According to GFN1-xTB (tight binding), hcp Cu (P6$_3$/mmc) has a unit cell volume of 28.01 Å³ and a number of atoms in the cell of 2.

At the DFT (PBEsol) level, ReCoSi (P-62m) shows a unit cell volume (Z = 3) of 107.6 Å³.

At the r2SCAN meta-GGA level, Y$_8$P$_4$S$_3$ (C2/m) shows a unit cell volume (Z = 2) of 698.1 Å³.

According to optB86b-vdW, half-Heusler MnIrSn has a unit cell volume of 227.4 Å³ and a number of formula units Z of 4.